- BaLi<sub>2</sub>SbH (#63): DFT (r2SCAN) energy above hull 29 meV/atom, cohesive energy 2.86 eV/atom, density 4.21 g/cm³, formation energy with spin-orbit coupling -0.849 eV/atom
- MnAg<sub>2</sub>GeTe<sub>4</sub> (#31): r2SCAN+rVV10 bulk modulus 44 GPa
- kagome Bi<sub>5</sub>Ti<sub>3</sub>Cs: r2SCAN+rVV10 density 8.07 g/cm³, energy above competing phases -46 meV/atom, cohesive energy 3.53 eV/atom, states at Fermi level 0.51 per eV per atom
- K2AuP (Cmcm), Ba on Au's site, in the growth that favours it most: r2SCAN+rVV10 with HSE06 band edges formation energy with Fermi level at valence band top (charge +1) 1.04 eV, formation energy with Fermi level at valence band top (charge 0) 2.48 eV, formation energy with Fermi level at valence band top (charge -1) 4.55 eV
- ZrAg<sub>2</sub>TeO<sub>6</sub> (#146): MACE-MPA-0 (machine-learned potential) energy of formation -1.53 eV/atom
- ZnSe<sub>2</sub>O<sub>5</sub> (#15): DFT (r2SCAN) shear modulus 26.1 GPa, Young's modulus 67.1 GPa, Poisson ratio 0.28, density 4.70 g/cm³, hydrostatic bulk modulus 45.4 GPa, universal anisotropy index 1.3
- AlCa<sub>3</sub>N<sub>3</sub> (#14), (100) slab, Ca termination above Ca and N, from the bulk band edges: hybrid DFT (HSE06) surface electron affinity -0.93 eV
- InK<sub>3</sub>P<sub>2</sub> (#72): DFT (r2SCAN) computed smallest direct gap 1.238 eV
- Mg2CdZnS4 (Pmn21), temperature: 300: DFT (r2SCAN) lattice thermal conductivity along c at 300 K by the Boltzmann equation in r2SCAN 8.19 W/(m K)
- PtZnBa<sub>3</sub>O<sub>6</sub> (#167): r2SCAN + SOC r2SCAN gap with the coupling 2.90 eV
- Ag<sub>2</sub>Sr<sub>3</sub> (#148), (10-11) slab, Ag termination above Sr and Sr: DFT (r2SCAN) tensile surface stress averaged over directions 0.0 N/m
- ordered Ga<sub>1.5</sub>Al<sub>0.5</sub>O<sub>3</sub> (#2): hybrid DFT (HSE06) net moment 0.00 μB/atom
- IrY<sub>6</sub>O<sub>12</sub> (#148), (0001) slab, 3 O termination above 3 O and 3 Y, from the bulk band edges: hybrid DFT (HSE06) surface electron affinity 4.80 eV
- Ni<sub>2</sub>Pt<sub>5</sub>Si (#55), neutral Pt vacancy (next to 4 Ni, 7 Pt and 1 Si), 32-atom supercell: DFT (LDA) density of states within about 0.4 eV of the Fermi level 1.227 states/eV per atom, spin polarisation near the Fermi level -12.88 %, net spin moment of the cell 2.988 μB, largest spin moment on one atom 0.341 μB
- AlMnLiF<sub>6</sub> (#163): r2SCAN+U mean spins with what they induce (Mn) 5 μB
- La<sub>2</sub>Ba<sub>2</sub>Se<sub>5</sub> (#64): r2SCAN+rVV10 vibrational free energy (50 K) 20 meV/atom, vibrational free energy (100 K) 13 meV/atom, vibrational free energy (200 K) -14 meV/atom, vibrational free energy (298 K) -53 meV/atom, vibrational free energy (600 K) -216 meV/atom, vibrational free energy (1000 K) -492 meV/atom
- Ga<sub>3</sub>Zn<sub>9</sub>Cr<sub>2</sub> (#164): DFT (r2SCAN) density 6.96 g/cm³
- CrSe<sub>3</sub> (#11): r2SCAN+rVV10 energy above hull 106 meV/atom, cohesive energy 3.38 eV/atom, density 5.27 g/cm³
- RbRh2F6 (Fd-3m): DFT-PBEsol bulk modulus 46 GPa
- SnAgTm (#186), negative charge carriers (e⁻): r2SCAN + SOC (remark: The undoped crystal's own electrons and holes change the coefficient by 10 μV/K or more up to 10²¹ per cm³ at 300 K, up to 10²¹ at 600 K and up to 10²¹ at 900 K, and the second set's often at heavier doping and lower temperature too. Those values hang on the overlap, and on giving electrons and holes the same relaxation time. r2SCAN can close a real gap. In the DFT code and without spin-orbit coupling, HSE06 gives these bands no gap) highest power factor over relaxation time (300 K) 1.7 ×10¹⁰ W/(m K² s), highest power factor over relaxation time (600 K) 6.8 ×10¹⁰ W/(m K² s), highest power factor over relaxation time (900 K) 14 ×10¹⁰ W/(m K² s)
- Ga<sub>20</sub>Sr<sub>7</sub>O<sub>34</sub>Cl<sub>6</sub> (#148): DFT (r2SCAN) density 4.90 g/cm³, energy above competing phases 36 meV/atom, cohesive energy 4.90 eV/atom
- sillimanite (Al<sub>2</sub>SiO<sub>5</sub>), As at the Si position, 1-in-4 replacement: DFT (r2SCAN) net spin moment of the cell 1 μB, largest spin moment on one atom 0.209 μB
- Pt<sub>7</sub>Sc<sub>3</sub>Si<sub>4</sub> (#12): DFT (r2SCAN) mean Bader charge (Sc) 1.69 e, mean Bader charge (Pt) -1.29 e, mean Bader charge (Si) 0.99 e
- NpPd<sub>3</sub>K<sub>2</sub>S<sub>6</sub> (#69): DFT (r2SCAN) electrons per atom (filled shells, K 3p) 6.0, band centre from the valence band top (filled shells, K 3p) -13.49 eV, electrons per atom (filled shells, Pd 4d) 8.8, band centre from the valence band top (filled shells, Pd 4d) -2.57 eV, electrons per atom (filled shells, Np 6d) 2.5, electrons per atom (filled shells, Np 5f) 3.9